DFT-PBEsol gives Ca2PtAu (space group Amm2) a volume of the unit cell of 185.9 Å³ and a number of formula units Z of 2. DFT-r2SCAN gives Al6P2As3Sb (space group Pmm2) a volume of the unit cell of 276.1 Å³, a number of formula units Z of 1 and a volume per atom of 23.01 Å³. DFT-r2SCAN gives Ti4ON3 (space group Pm-3m) a volume of the unit cell of 76.08 Å³ and a number of formula units Z of 1. DFT-r2SCAN predicts that monoclinic terbium niobate has a volume of the unit cell (Z = 4) of 297.8 Å³ and a volume per atom of 12.41 Å³. vdW-DF3-opt1 gives K3ZnF6 (space group P-1) a volume of the unit cell of 159.1 Å³ and a number of atoms in the cell of 10. DFT-r2SCAN predicts that YCd2SbO6 (space group R3) has a volume of the unit cell (hexagonal axes) of 395.0 Å³, a number of formula units Z of 3 and a volume per atom of 13.17 Å³. DFT (LDA) predicts that Cd4BeSeTe4 (space group I-4m2) has a volume of the unit cell of 589.2 Å³ and a number of formula units Z of 2. SevenNet-0 (machine-learned potential) predicts that Zr4N2SbS (space group P-6m2) has a volume of the unit cell of 131.0 Å³, a number of formula units Z of 1 and a volume per atom of 16.37 Å³. WC predicts that YC6 (space group Pm-3m) has a volume of the unit cell of 63.24 Å³ and a number of formula units Z of 1. DFT-PBEsol predicts that Y3Zn2Ga (space group P4/mmm) has a volume of the unit cell (6 atoms) of 131.4 Å³. PBEsol+D3 predicts that Ga2AlAs3 (space group P3m1) has a volume of the unit cell of 136.5 Å³ and a number of atoms in the cell of 6. Stillinger-Weber (force field) predicts that Cd2Zn3S3Te2 (space group R3m) has a volume of the unit cell (hexagonal axes) of 749.9 Å³ and a number of formula units Z of 3.